Computed values

[r2SCAN meta-GGA] CoHf2Ta2Zr (I-4m2) (remark: doubtful): unit-cell volume = 455.0 Å³, number of atoms in the cell = 24, volume per atom = 18.96 Å³
[r2SCAN meta-GGA] AlAs2Ga2P (I-4m2): unit cell volume (12 atoms) = 263.1 Å³, volume per atom = 21.93 Å³
[r2SCAN+rVV10] C1b MnPtSn: cell volume = 236.0 Å³, number of atoms in the cell = 12
[SCAN] BrCsI2Sn perovskite (P4/mmm): cell volume V = 225.7 Å³, number of formula units Z = 1, volume per atom = 45.13 Å³
[DFT (PBEsol)] Ge2O6Ti (C2): unit cell volume (Z = 2) = 273.5 Å³
[PBEsol+D3] AlSb (F-43m): unit cell volume (Z = 4) = 229.9 Å³
[r2SCAN meta-GGA] MoRh2Zn (P4/mmm): volume of the conventional unit cell = 55.72 Å³, number of formula units Z = 1, volume per atom = 13.93 Å³
[r2SCAN+rVV10] BaCdCl4 (P4/nbm): unit cell volume (12 atoms) = 348.1 Å³, volume per atom = 29.01 Å³
[rev-vdW-DF2] CuSr (P63/mmc): cell volume V (Z = 4) = 243.4 Å³
[DFT-LDA] 2H-S2Ta: cell volume = 107.3 Å³, number of formula units Z = 2
[SevenNet-0 (machine-learned potential)] S3Sc2 (R-3c): cell volume (hexagonal axes, Z = 6) = 644.3 Å³, volume per atom = 21.48 Å³
[r2SCAN+rVV10] O4WZn (P2/c): cell volume = 130.1 Å³, number of atoms in the cell = 12